Within r2SCAN with HSE06 band edges, Zn on S's site in AgZnPS4 (Pna21) (site 4a at 0.11 0.75 0.33) is found to have a 300 K emission peak width (FWHM) for capture of a VBM hole by the -2 charge state of 0.37 eV.